Computed values

LaNiRhGaSb (P4/nmm) / r2SCAN meta-GGA / wavelength of the dip in R(λ): 480 nm / dip reflectivity R_dip: 42 %
Rb2K3BaBr6 (C2/m) / r²SCAN+rVV10 / wavelength of the dip in R(λ): 720 nm / dip reflectivity R_dip: 3 %
MgZrPd6 (P4/mmm) / r2SCAN meta-GGA / wavelength of the dip in R(λ): 410 nm / dip reflectivity R_dip: 55 %
ScRhAgIn (F-43m) / r2SCAN meta-GGA / wavelength of the dip in R(λ): 560 nm / dip reflectivity R_dip: 39 %
Rh4AlSi3 (R3) / r2SCAN meta-GGA / wavelength of the dip in R(λ): 610 nm / dip reflectivity R_dip: 39 %
Sc4RhIn12 (Im-3m) / r2SCAN meta-GGA / wavelength of the dip in R(λ): 400 nm / dip reflectivity R_dip: 55 %
SiBiP (P3m1) / r²SCAN+rVV10 / wavelength of the dip in R(λ): 630 nm / dip reflectivity R_dip: 26 %
Sr4HgTl3 (I4/mmm) / r2SCAN meta-GGA / wavelength of the dip in R(λ): 540 nm / dip reflectivity R_dip: 54 %